| Crystal | Space group | Theory | Result |
|---|---|---|---|
| Ag15Nb2V3S20 | P-42m | r2SCAN+rVV10 | m* of holes parallel to the (001) plane 0.66 m_e; c-axis hole effective mass 8.5 m_e |
| Na4NdPu3S8 | R-3m | DFT-r2SCAN | m* of holes parallel to the (001) plane 31 m_e |
| LiMgCrO4 | Cmcm | r2SCAN+U | m_h* along b 10 m_e; hole effective mass along the a axis 24 m_e; c-axis hole effective mass 31 m_e |
| BaRhH3 | C2221 | DFT-r2SCAN | hole effective mass along the a axis 0.33 m_e; c-axis hole effective mass 2.4 m_e; m_h* along b 21 m_e |
| C12H8F2N2 | P21/c | r2SCAN+rVV10 | m_h* along b 1.6 m_e; hole effective mass at 5° from [10−1] 6.4 m_e; hole effective mass at 11° from [101] 26 m_e |
| K3Th2NpN6 | C2/m | DFT-r2SCAN | m_h* along b 0.98 m_e; hole effective mass along the a axis 0.99 m_e |
| NbHPo2 | R3m | r2SCAN+rVV10 | m* of holes parallel to the (001) plane 0.32 m_e; c-axis hole effective mass 0.88 m_e |
| C12H8AgN2O4 | P21/c | r2SCAN+rVV10 | c-axis hole effective mass 9.2 m_e; m_h* along b 22 m_e |
| Ca2Sn2Se5 | Cmc2_1 | r2SCAN+rVV10 | hole effective mass along the a axis 0.65 m_e; m_h* along b 0.96 m_e; c-axis hole effective mass 1.2 m_e |
| C2H6KN4O4P | Fdd2 | r2SCAN+rVV10 | c-axis hole effective mass 17 m_e; hole effective mass along the a axis 18 m_e; m_h* along b 21 m_e |
| Ta(PO4)2 | Pnma | DFT-r2SCAN | m_h* along b 3.7 m_e; c-axis hole effective mass 8.1 m_e; hole effective mass along the a axis 29 m_e |
| Cs3Zr2P5S18 | Cc | r2SCAN+rVV10 | m_h* along b 6.9 m_e; hole effective mass along the a axis 8.2 m_e |
| Rb4NiF6 | R-3c | r2SCAN+U | c-axis hole effective mass 47 m_e |
| Sr3UN4 | P2/c | DFT-r2SCAN | hole effective mass at 3° from [101] 1.4 m_e; m_h* along b 1.5 m_e; hole effective mass at 2° from [10−1] 6.8 m_e |
| AcAgOS | P4/nmm | DFT-r2SCAN | m* of holes parallel to the (001) plane 0.72 m_e; c-axis hole effective mass 1.8 m_e |
| BeSnAsP | Cc | DFT-r2SCAN | hole effective mass perpendicular to the bc plane 0.14 m_e; m_h* along b 0.76 m_e; c-axis hole effective mass 0.95 m_e |